Computed values

At the PBEsol level, RhO2 [P42/mnm] (at 6 GPa) shows a mean atomic volume of 10.0 Å³/atom.